First-principles data

Crystal	Space group	Case	Method	Remark	Result
NbCrN on top of InP(001)	-	-	r²SCAN	-	γ_int 0.27 J/m^2
monoclinic MgMnP₄O₁₂	No. 15	-	r2SCAN+U	-	dE_g/dP -66.1 meV/GPa; calculated dE_g/d ln V 4.16 eV; calculated hydrostatic deformation potential of the lowest direct gap (dE/d ln V) 3.97 eV; volume dependence of the magnetic moment, ∂ln m/∂ln V 0.02; bulk modulus 62.9 GPa
monoclinic Mg-Rh-Sn compound MgRhSn₃	No. 12	-	r²SCAN	-	Rh 4d PDOS at E_F (states/eV/Rh atom) 0.25; Sn 5s PDOS at E_F (states/eV/Sn atom) 0.046; Sn 5p PDOS at E_F (states/eV/Sn atom) 0.33
hafnon (HfSiO₄)	-	La-Si pair (La_{Hf}–Si_{Hf})	PBE0	the host may rearrange around Si_Hf(+2)	E_bind for (La_{Hf}-Si_{Hf})⁺² from La_{Hf}⁰ + Si_{Hf}⁺² (energy cost of separating the pair) 0.79 eV
tetragonal calcium cobalt arsenide Ca₂Co₃As₄	No. 115	-	r²SCAN	-	net magnetic moment μ 0.28 μB per atom
monoclinic lead cadmium uranium oxide Pb₂CdUO₆	No. 14	p-type carriers	HSE06 + SOC	-	highest power factor normalised by the relaxation time at room temperature 11 ×10¹⁰ W/(m K² s); highest power factor normalised by the relaxation time at 600 K 22 ×10¹⁰ W/(m K² s); highest power factor normalised by the relaxation time at 900 K 25 ×10¹⁰ W/(m K² s)
wurtzite-derived beta-CuGaO₂	-	p-type carriers	r2SCAN + SOC	The undoped crystal's own electrons and holes change the coefficient by 10 μV/K or more up to 10²⁰ per cm³ at 600 K and up to 10²¹ at 900 K, and the second set's often at heavier doping and lower temperature too. Those values, of which some even have their sign reversed, hang on the gap, and on giving electrons and holes the same relaxation time. r2SCAN usually makes a gap too narrow. HSE06 gives these bands a gap of 1.53 eV; The holes are so heavy that they may hop rather than move in bands, which the calculation assumes	Seebeck coefficient α for a doping density of 1e+18/cm³ at 900 K -292 μV/K; Seebeck coefficient α for a doping density of 1e+19/cm³ at 900 K -298 μV/K; Seebeck coefficient α for a doping density of 1e+20/cm³ at 900 K -262 μV/K; Seebeck coefficient α for a doping density of 1e+21/cm³ at 900 K 284 μV/K
C₄₉-TiSi₂ on top of Ge(111)	-	-	r2SCAN with HSE06 band edges	-	Schottky barrier Φ_n 0.65 eV; Schottky barrier Φ_p 0.01 eV
tetragonal Mo-Ni-Pd compound MoNi₂Pd	No. 123	-	r²SCAN	-	free-carrier plasma frequency 5.71 eV; v_F,rms 4.04 ×10⁵ m/s; electrical resistivity times electron MFP 6.87 ×10⁻¹⁶ Ω m²; min. plasma freq. 4.81 eV; maximum plasma energy ħω_p 6.10 eV; best-axis ρλ 6.07 ×10⁻¹⁶ Ω m²
hexagonal potassium chromium selenide KCr₃Se₃	No. 176	-	r²SCAN	-	avg. on-site spring constant k of K 20 N/m; avg. on-site spring constant k of Cr 131 N/m; avg. on-site spring constant k of Se 110 N/m
rhombohedral silver indium sulfide AgInS₂	No. 160	-	r²SCAN	-	average QTAIM charge of Ag 0.44 e; average QTAIM charge of In 1.44 e; average QTAIM charge of S -0.94 e
monoclinic cerium indium gallium bromide CeIn₂GaBr₆	No. 14	-	r2SCAN+U	-	mean Bader atomic volume of cerium 21.0 Å^3; mean Bader atomic volume of indium 32.2 Å^3; mean Bader atomic volume of gallium 24.7 Å^3; mean Bader atomic volume of bromine 40.6 Å^3
monoclinic rubidium scandium uranium telluride Rb₃Sc₂UTe₆	No. 12	-	r2SCAN+rVV10	-	mean Bader atomic volume of rubidium 29.5 Å^3; mean Bader atomic volume of scandium 12.3 Å^3; mean Bader atomic volume of uranium 24.3 Å^3; mean Bader atomic volume of tellurium 48.0 Å^3
orthorhombic SrWON₂	No. 29	-	r²SCAN	-	cell volume per atom 13.0 A^3/atom
γ-BaAlF₅	No. 4	-	r²SCAN	-	m_h* (6° from a) 6.8 m₀; hole effective mass along the b axis 21 m₀
trigonal mercury cadmium zinc fluoride HgCdZnF₆	No. 163	-	r²SCAN	-	EFG V_zz (F) -8.36 ×10²¹ V/m²; fluorine electric field gradient (EFG) asymmetry parameter 0.42
CuRuTaO6	P42nm	-	r2SCAN shifted to the HSE06 gap	-	ordinary refractive index at 589 nm 2.13; index of refraction for c-polarized light (589 nm) 1.40
orthorhombic Hf-Zn compound HfZn₁₆	No. 63	-	r²SCAN	-	free-carrier plasma frequency 3.92 eV; v_F,rms 6.24 ×10⁵ m/s; electrical resistivity times electron MFP 21.3 ×10⁻¹⁶ Ω m²; min. plasma freq. 3.37 eV; maximum plasma energy ħω_p 4.30 eV; best-axis ρλ 17.7 ×10⁻¹⁶ Ω m²
V2O2(AsO4)	P212121	-	r2SCAN+U	-	average QTAIM charge of V 2.10 e; average QTAIM charge of As 2.86 e; average QTAIM charge of O -1.18 e
Zr4CuInN2	P-6m2	-	r²SCAN	-	Zr 4d PDOS at E_F (states/eV/Zr atom) 0.78; Cu 3d PDOS at E_F (states/eV/Cu atom) 0.14; In 5s PDOS at E_F (states/eV/In atom) 0.016; In 5p PDOS at E_F (states/eV/In atom) 0.14; N 2p PDOS at E_F (states/eV/N atom) 0.11
tetragonal Cd₄AsPAt₂	No. 82	-	HSE06	-	highest Gamma-point phonon wavenumber of the calculated cell 342.9 cm-1; mixing energy relative to Cd₂PAt and Cd₂AsAt in the I-42d structure 0.652 meV/atom
tetragonal barium strontium magnesium silicide BaSrMg₂Si₂	No. 99	-	AM05	doubtful: it includes the strain energy of another functional's geometry	formation energy -0.45 eV per atom
monoclinic tin iridium sulfide SnIr₂S₅	No. 10	-	r2SCAN+rVV10	-	bulk modulus 57 GPa
monoclinic rubidium potassium rhenium oxide Rb₄KReO₆	No. 12	-	r²SCAN	-	O 2p orbital occupancy per atom 5.0; normalized first moment of the occupied O 2p projected density of states about the VBM -1.60 eV